Simulation summary

According to r2SCAN+D3(BJ)-ATM, HgHfCl₆ (R3̄, No. 148) (under uniaxial strain of +3% in the [0001] direction) has a static dielectric constant κ of 19.9.
At the PBEsol level, MgZnS₂ (P4̄m2, No. 115) (+2% (001) biaxial strain) shows a static dielectric constant κ of 8.0.
At the PBEsol level, NaAg₂ScCl₆ (R3̄, No. 148) (under uniaxial strain of -2% in the [11̄00] direction) shows a static dielectric constant κ of 9.9.
At the PBEsol level, Ga2SiSe (I-42d) (+1% biaxial strain in the (100) plane, other dimensions held) (remark: doubtful) shows a static dielectric constant κ of 16.8.
At the r2SCAN and r2SCAN+rVV10 level, Rb₂Pt₃S₄ (Fmmm, No. 69) shows a static dielectric constant κ of 9.0.
According to r2SCAN, Sr2TiSnO6 (C2/m) has a static dielectric constant κ of 29.1.
According to PBEsol, Cd2ZnS2Te (I-4m2) (remark: doubtful) has a static dielectric constant κ of 11.7.
According to r2SCAN, NdCuOTe (P4/nmm) has a static dielectric constant κ of 17.3.
At the r2SCAN level, BaPt(PO₄)₂ (C2/m, No. 12) shows a static dielectric constant κ of 8.8.
At the r2SCAN and r2SCAN+rVV10 level, Sn4GeTe4Se (R3m) shows a static dielectric constant κ of 318.0.
According to r2SCAN+D4, RbNaAuBi (Ama2, No. 40) (remark: doubtful) has a static dielectric constant κ of 16.6.
At the r2SCAN level, LiBa₂B₅O₁₀ (P2₁/m, No. 11) shows a static dielectric constant κ of 8.3.
At the r2SCAN level, RbGaPH (P6₃mc, No. 186) shows a static dielectric constant κ of 8.7.
According to r2SCAN, Rb₂PdF₆ (Fm3̄m, No. 225) has a static dielectric constant κ of 4.9.
According to r2SCAN, austinite (CaZn(AsO₄)(OH)) has a static dielectric constant κ of 10.7.
According to PBEsol, BaMgPH (P6₃mc, No. 186) (-3% (0001) biaxial strain) has a static dielectric constant κ of 13.0.
According to r2SCAN+D4, Li₂CuGaF₆ (C2/m, No. 12) has a static dielectric constant κ of 13.7.
According to HSEsol, spinel CoCr₂O₄ (Fd3̄m, No. 227) has a static dielectric constant κ of 9.8.
At the r2SCAN level, cristobalite-type BPO₄ shows a static dielectric constant κ of 4.8.
At the r2SCAN and r2SCAN+rVV10 level, NaGaCl₄ (P2₁2₁2₁, No. 19) shows a static dielectric constant κ of 5.9.
According to r2SCAN, BeP₂ (C2/c, No. 15) has a static dielectric constant κ of 9.3.
At the PBEsol level, Ba₂HfPdO₆ (Fm3̄m, No. 225) (remark: doubtful) shows a static dielectric constant κ of 22.6.
At the r2SCAN level, α-LiIO₃ shows a static dielectric constant κ of 7.4. As measured, it has a static permittivity of 6.6 (for longitudinal-wave transducer element).
According to r2SCAN+U and HSE06, Mg₂Ta₂VO₈ (C2/c, No. 15) has a static dielectric constant κ of 12.7.